DFT results

We ran DFT-r2SCAN on BaIr2Sn2 (space group I4/mmm) and found that its reflectance (450 nm) is 47 %, its reflectance (550 nm) is 47 %, its reflectance (633 nm) is 42 % and its reflectance (650 nm) is 42 %.

We ran DFT-PBEsol on B4Rh2Ta (space group Immm) (+0.75% uniaxial deformation along [001]) and found that its lowest optical phonon at the zone centre (negative if imaginary) is 117.1 cm⁻¹.

When Cl6PbSr2 (space group P42/mnm) is calculated with r2SCAN+rVV10, the mean Bader basin volume (Sr) is 19.1 Å³, the mean Bader basin volume (Pb) is 24.5 Å³ and the mean Bader basin volume (Cl) is 37.6 Å³.

When NpNiSi3 (space group I4mm) is calculated with DFT-r2SCAN, the mean Bader basin volume (Np) is 19.6 Å³, the mean Bader basin volume (Ni) is 14.1 Å³ and the mean Bader basin volume (Si) is 15.1 Å³.

When glassy (SiO2)0.652(ZnO)0.243(Al2O3)0.105 is calculated with r2SCAN with HSE06's shift (remark: a learned potential made the glass), the computed Tauc gap is 4.856 eV and the refractive index at 633 nm is 1.564.

When CeMnO6Sr2 (space group P21/c) is calculated with r2SCAN+U, the mean Bader charge (Sr) is 1.62 e, the mean Bader charge (Ce) is 2.30 e, the mean Bader charge (Mn) is 2.02 e and the mean Bader charge (O) is -1.26 e.

We ran DFT-HSE06 on Al on Zr's site next to Ge on Zr's site in monoclinic ZrO2 (space group P21/c) (remark: the host may rearrange around Al_Zr–Ge_Zr(+2); another spin is within 0.1 eV) and found that its net spin moment (charge +2) is 3 μB.

We ran DFT-r2SCAN on GdMo4Na5O16 (space group I41/a) and found that its mean Bader basin volume (Na) is 8.9 Å³, its mean Bader basin volume (Gd) is 13.9 Å³, its mean Bader basin volume (Mo) is 10.3 Å³ and its mean Bader basin volume (O) is 16.8 Å³.

When Ta3NiRu2 (space group Cmmm) is calculated with DFT-r2SCAN, the states at the Fermi level is 0.54 per eV per atom.

We ran DFT-r2SCAN on AlEu2H7 (space group C2/c) and found that its other spins edge below the valence band top is 2.72 eV and its other spins edge above the conduction band bottom is 0.51 eV.

We ran HSE06 + spin-orbit coupling on electron transport in BaCa2H14Ti2 (space group I4/mmm) and found that its Seebeck coefficient at 300 K (doping 1e+18 per cm³) is -480 μV/K, its Seebeck coefficient at 300 K (doping 1e+19 per cm³) is -285 μV/K, its Seebeck coefficient at 300 K (doping 1e+20 per cm³) is -115 μV/K and its Seebeck coefficient at 300 K (doping 1e+21 per cm³) is -28 μV/K.

We ran DFT (LDA) on thallium at the aluminum position (site 2 of 3) in Al4Cu3La2Pt (space group P-4m2) (1-in-16 replacement) (remark: doubtful: it includes the strain energy of another functional's geometry) and found that its substitution energy is 0.66 eV.

When GeNbY (space group I4/mmm) is calculated with DFT-r2SCAN, the volume is 21.1 Å³/atom.

We ran DFT-HSE06 on Sr2LaTa3O11 (space group Immm) and found that its computed least direct gap is 4.68 eV, its computed band gap with spin-orbit coupling is 4.51 eV and its computed least direct gap with spin-orbit coupling is 4.57 eV.

We ran r2SCAN+rVV10 and r2SCAN on Se4SnZn2 (space group I-4) and found that its mean longitudinal polar phonon is 25 meV.

When Fe2Hf3Ni (space group P4/mmm) is calculated with DFT-r2SCAN (remark: metallic, and in good metals electrons carry most of the heat), the bulk over shear modulus is 2.28, the longitudinal sound speed is 4.43 km/s, the transverse sound speed is 2.33 km/s, the mean sound speed is 2.60 km/s, the Debye temperature is 309 K and the minimum lattice thermal conductivity is 0.81 W/(m K).